r²SCAN predicts that Ga5La2Pt3 [Ibam, no. 72] has an absorption of a small sphere in water (400 to 700 nm) of 17 μm²/μm³ and an absorption of a small sphere in water (700 to 1350 nm) of 6.0 μm²/μm³.
r²SCAN predicts that LaYIn6 [P-6m2] has an absorption of a small sphere in water (400 to 700 nm) of 13 μm²/μm³ and an absorption of a small sphere in water (700 to 1350 nm) of 2.7 μm²/μm³.
r²SCAN gives Mg3ScZn8 [P3m1, no. 156] an absorption of a small sphere in water (400 to 700 nm) of 10 μm²/μm³ and an absorption of a small sphere in water (700 to 1350 nm) of 3.2 μm²/μm³.
r²SCAN predicts that N4YZr5 [C2/m, no. 12] has an absorption of a small sphere in water (400 to 700 nm) of 20 μm²/μm³ and an absorption of a small sphere in water (700 to 1350 nm) of 5.8 μm²/μm³.